Simulation summary

TiMo7 (#123) was studied in EAM (force field), where its unit cell volume (8 atoms) equals 126.4 Å³ and its volume per atom equals 15.81 Å³.

Within r2SCAN, AuCu2Zn (#139) is found to have a cell volume of 108.4 Å³ and a number of atoms in the cell of 8.

PdAl4Si (#123) was studied in AM05, where its volume of the unit cell (Z = 1) equals 103.7 Å³ and its volume per atom equals 17.28 Å³.

Within SCAN, PbLaSn2GeP3S12 (#1) is found to have a cell volume of 478.8 Å³ and a number of atoms in the cell of 20.